1. MgSc2Te4 in No. 166: PET-MAD-S 1.6+D3(BJ) (machine-learned potential) average volume per atom 28.8 Å3/atom